DFT results

Task: estimate the r2SCAN result for CaTi₂WO₈ (C2/m, No. 12).
Answer: energy separation between the two highest valence bands 0.38 eV

Task: estimate the r2SCAN result for K₂CdP₂O₆ (C2/m, No. 12).
Answer: energy separation between the two highest valence bands 1.02 eV

Q: What does r2SCAN+rVV10 give for Rb₂KIrCl₆ (P3̄m1, No. 164)?
A: The energy separation between the two highest valence bands is 0.00 eV.

Task: estimate the r2SCAN result for Ba₉Ge₄O (I4/m, No. 87).
Answer: energy separation between the two highest valence bands 0.06 eV

Task: estimate the r2SCAN result for Na₂CoCuH₆ (P3̄m1, No. 164).
Answer: energy separation between the two highest valence bands 0.00 eV

Q: What does r2SCAN give for CsKZnH₄ (Cmcm, No. 63)?
A: The energy separation between the two highest valence bands is 0.11 eV.

Task: estimate the r2SCAN+rVV10 result for CaPa2Se6 (C2/m).
Answer: energy separation between the two highest valence bands 0.00 eV

Task: estimate the r2SCAN+rVV10 result for cesium dibromoiodide (R3̄m, No. 166).
Answer: energy separation between the two highest valence bands 0.00 eV